1. ScGaAl2S6 (C2/c, no. 15): DFT-r2SCAN c_v at 298 K 0.602 kJ/(kg K)